| Formula | Symmetry | System | Theory | Frequency below which phonons contribute 50% of κ_L [1/cm] | Frequency below which phonons contribute 90% of κ_L [1/cm] |
|---|---|---|---|---|---|
| ZnVSiO5 | P-1 | at 600 K | r2SCAN+U | 87 | 433 |
| pilsenite (Bi4Te3) | R-3m | at 300 K | r2SCAN+rVV10 | 31 | 57 |
| Mg30NiFeO32 | P4/mmm | at 600 K | r2SCAN+U | 91 | 342 |
| V2SiO4 | Pnma | at 300 K | r2SCAN+U | 85 | 195 |